Simulation summary

VPd5Au4 (space group P4/mmm) by DFT-r2SCAN -> ΔE_f -0.15 eV per atom
AgZn2GaTe4 (space group I-42m) by r2SCAN+D4 (remark: doubtful: it includes the strain energy of another functional's geometry) -> ΔE_f -0.43 eV per atom
Cs3Li2ScBr8 (space group P-3m1) by r2SCAN+rVV10 -> ΔE_f -1.92 eV per atom
MgLu2Ag (space group Fm-3m) by r2SCAN+SOC -> ΔE_f -0.14 eV per atom
Mn2GeO4 (space group Imma) by r2SCAN+U -> ΔE_f -2.01 eV per atom
Ta2RuAu (space group Fm-3m) by DFT-r2SCAN -> ΔE_f 0.09 eV per atom
MgCdZn2S4 (space group Amm2) by vdW-DF2 -> ΔE_f -1.10 eV per atom
Fe2OsAl (space group F-43m) by DFT-r2SCAN -> ΔE_f -0.15 eV per atom